crystal & space group & method & formation energy [eV/atom] \\
\hline
Re$_{2}$Co$_{21}$B$_{6}$ & Fm-3m & r²SCAN & -0.10 \\